[r2SCAN] trigonal Cu2 Ge2 Mg1 Y1 (P3̄m1, no. 164): plasma energy = 5.04 eV, root-mean-square Fermi velocity = 7.10 ×10⁵ m/s, ρλ = 14.8 ×10⁻¹⁶ Ω m², smallest principal plasma frequency = 4.69 eV, largest principal plasma frequency = 5.67 eV, ρ × λ (best axis) = 11.8 ×10⁻¹⁶ Ω m²
[r2SCAN] PdPtGe2 (P21/m): reflectance at 450 nm = 50 %, reflectance at 550 nm = 54 %, reflectance at 633 nm = 51 %, reflectance at 650 nm = 51 %
[HSE06] orthorhombic As1 Na1 O9 W2 (P2₁2₁2₁, no. 19), Pm_Na center (remark: further charges may be stable; 4f levels left out): E(2+/+) - E_VBM = 3.07 eV, E_CBM - E(2+/+) = 0.15 eV
[r2SCAN] Hf2ZrAgN (P4/mmm): ⟨ε_2^inter⟩ (800–2500 nm) = 16
[r2SCAN] Ba8HfTi7O24 (I4mm), (100) surface: energy of adsorption of CH₃ using the density functional chosen for this attempt = 1.78 eV
[r2SCAN] orthorhombic B2 Li1 Mg2 N4 Na1 (C222, no. 21): ρ_calc = 1.913 g/cc, average nearest-neighbor distance = 1.661 Å, cell parameter a = 5.538 Å, unit-cell edge length b = 8.838 Å, unit-cell edge length c = 5.539 Å, mean bond length at the Li site for 4-fold coordination = 2.042 Å
[PBEsol] monoclinic Cd3 Hg3 S2 Te4 (Pm, no. 6), Se_Te center (site 2 of 4), 1 in 8: substitution energy E_sub = -0.23 eV
[r2SCAN+SOC] rhombohedral B1 Se3 V1 (R3̄, no. 148): spin magnetization μ₀M = 0.14 T
[r2SCAN] tetragonal Ga3 Nb1 Pt12 (P4/mmm, no. 123): formation energy = -0.55 eV per atom
[r2SCAN+SOC] rhombohedral lead zirconate (PbZrO₃) (R3̄, no. 148), electron carriers: maximum S²σ/τ at 300 K = 26 ×10¹⁰ W/(m K² s), maximum S²σ/τ at 600 K = 44 ×10¹⁰ W/(m K² s), maximum S²σ/τ at 900 K = 49 ×10¹⁰ W/(m K² s)
[r2SCAN with HSE06 band edges] K/InAlAs₂ (110) stack (remark: this method failed a lab check: a barrier's change between two contacts on one III–V crystal; this method failed a lab check: a barrier's change between two nitrides or other such compounds on Si or Ge): Φ_Bn = 0.24 eV, Φ_Bp = 1.12 eV
[r2SCAN, against HSE06's band edges] GaTaO4 (Pnc2), Rh on Ga's site: donor energy level below the bottom of the conduction band = 3.21 eV, acceptor level position above E_v = 4.10 eV, deepest defect level measured from the nearest band edge = 1.87 eV